Calculated properties

[r²SCAN] IrRu₂LaB₂ in Cmmm: mean imaginary part of the interband dielectric function from 800 to 2500 nm = 28
[r²SCAN] PtPd₄MnAs in P4/mmm: total magnetic moment per atom = 0.65 Bohr magnetons per atom
[r²SCAN] BiYRb₂O₄ in P2/m: convex hull distance ΔE_hull = 69 meV/atom, cohesive energy = 4.56 eV/atom, density = 6.22 g/cm³, ΔH_f (incl. SOC) = -2.093 eV/atom
[Stillinger-Weber (force field)] HgCd₄S₄Te in I4̄m2: wavenumber of the lowest-lying optical phonon at the Brillouin zone centre (negative if imaginary) = 52.47 cm⁻¹
[r²SCAN] D022 HfGa3 in I4/mmm: incompressibility = 114 GPa
[r²SCAN+rVV10 with HSE06 band edges] Al(111) [Fm3̄m] deposited on Ca₃BiN(110) [Pm3̄m], fit 2 (remark: this method failed a lab check: a barrier's change between two metals on one substrate): n-type barrier height = 1.06 eV
[r²SCAN] Ho₃PrS₆ in P2₁/m: single-axis rms displacement u_rms (Pr, 298 K) = 0.080 Å, single-axis rms displacement u_rms (Ho, 298 K) = 0.084 Å, single-axis rms displacement u_rms (S, 298 K) = 0.086 Å
[r²SCAN] Ga₅Rh₄Mn in P4/mmm: magnetic polarization J = 0.24 T, degree of spin polarisation at the Fermi energy = 4 %
[r²SCAN] NASICON-type PbTi₄P₆O₂₄: per-atom electron population of the occupied P(3p) states = 1.0, normalized first moment of the occupied P 3p projected density of states about the VBM = -5.07 eV, per-atom electron population of the occupied O(2p) states = 5.0, normalized first moment of the occupied O 2p projected density of states about the VBM = -2.77 eV
[r²SCAN] calcium metatantalate in C2/m: principal EFG component V_zz at the Ca site = 3.06 ×10²¹ V/m², (V_xx − V_yy)/V_zz at the Ca site = 0.10, Ca quadrupolar coupling constant C_Q (absolute value) = 3.02 MHz, position of the highest-frequency peak in the calcium NQR spectrum = 0.646 MHz, principal EFG component V_zz at the Ta site = -15.3 ×10²¹ V/m², (V_xx − V_yy)/V_zz at the Ta site = 0.20
[HSE06] C₆H₇ClN₂O₃ in P2₁/c: theoretical energy gap = 3.14 eV
[r²SCAN] Cu3Mo2O9 in P-1: ΔE to next VB (same spin) = 0.01 eV